DFT results

Calculations on the potassium copper gold oxide K$_{2}$CuAuO$_{4}$ (Amm2) with r2SCAN yield a conventional cell volume of 293.2 Å³ and a number of formula units Z of 2.

With PBE, we obtain for intermetallic Ag$_{4}$CuNiSn$_{2}$ (Pm) a conventional cell volume (Z = 1) of 140.7 Å³.

Calculations on the lanthanum aluminum telluride La$_{4}$AlTe$_{3}$ (Pm-3m) with r2SCAN+rVV10 yield a conventional cell volume of 268.5 Å³ and a number of atoms in the cell of 8.

With r2SCANh, we obtain for thortveitite-type In$_{2}$Ge$_{2}$O$_{7}$ a conventional cell volume of 282.9 Å³, a number of formula units Z of 2 and a volume per atom of 12.86 Å³.

Calculations on HfZr2S6 (P-3m1) with rev-vdW-DF2 yield a conventional cell volume (Z = 1) of 170.0 Å³.

With PBEsol, we obtain for Li$_{3}$PSe$_{4}$ (Pmn2$_{1}$) a conventional cell volume of 361.6 Å³ and a number of formula units Z of 2.

Calculations on C4H7BrINS2 (Cc) with PET-MAD-S 1.6+D3(BJ) (machine-learned potential) yield a conventional cell volume (Z = 4) of 890.3 Å³.

With HSE06+D3, we obtain for YTe$_{7}$S$_{16}$ (R-3m) a conventional cell volume (hexagonal axes, 72 atoms) of 1673 Å³.

Calculations on the magnesium tin nitride MgSnN$_{2}$ (P3m1) with PBEsol yield a conventional cell volume of 56.00 Å³ and a number of formula units Z of 1.

Calculations on NaMgBiI6 (P312) with MACE-MPA-0 (machine-learned potential) yield a conventional cell volume (9 atoms) of 376.5 Å³.

With r2SCAN, we obtain for NaGaPH (P3m1) a conventional cell volume (Z = 1) of 69.12 Å³ and a volume per atom of 17.28 Å³.

Calculations on Mo$_{2}$AsP (Pmc2$_{1}$) with r2SCAN yield a conventional cell volume of 123.4 Å³, a number of formula units Z of 2 and a volume per atom of 15.42 Å³.

With PBEsol, we obtain for intermetallic Ca$_{2}$Cu$_{3}$Sn (R-3m) a conventional cell volume (hexagonal axes) of 336.9 Å³ and a number of formula units Z of 3.

With PBE, we obtain for 3R-CuInO$_{2}$ a conventional cell volume (hexagonal axes) of 170.6 Å³, a number of formula units Z of 3 and a volume per atom of 14.22 Å³.

Calculations on CaNiBO$_{4}$ (Ccc2) with PBE+U yield a conventional cell volume (Z = 8) of 766.1 Å³.

Calculations on intermetallic LaYZnGa (Imm2) with HSE06 yield a conventional cell volume (8 atoms) of 200.2 Å³ and a volume per atom of 25.02 Å³.

With MACE-MPA-0 (machine-learned potential), we obtain for Mg4PdAl (I422) a conventional cell volume (Z = 2) of 237.8 Å³.

With r2SCAN, we obtain for intermetallic TiTcPdAl (F-43m) a conventional cell volume (16 atoms) of 230.8 Å³.

With HSE06, we obtain for Ca4WO7 (P21) a conventional cell volume of 323.0 Å³, a number of formula units Z of 2 and a volume per atom of 13.46 Å³.

With SevenNet-l3i5 (machine-learned potential), we obtain for HfNb$_{3}$Se$_{5}$O$_{3}$ (Pmm2) a conventional cell volume (12 atoms) of 245.1 Å³.

With PET-MAD-S 1.6 (machine-learned potential), we obtain for the thorium rhenium boride ThReB$_{4}$ (Cmmm) a conventional cell volume (Z = 4) of 261.5 Å³ and a volume per atom of 10.89 Å³.

With r2SCAN+U, we obtain for the lithium vanadium oxide Li$_{5}$V$_{3}$O$_{8}$ (C2/m) a conventional cell volume (32 atoms) of 273.3 Å³.

Calculations on the lead tin titanium oxide Pb$_{2}$SnTiO$_{6}$ (Pmm2) with PBE yield a conventional cell volume (Z = 1) of 148.9 Å³.

Calculations on InGa$_{3}$PBi$_{3}$ (P3m1) with r2SCAN yield a conventional cell volume (Z = 1) of 243.6 Å³.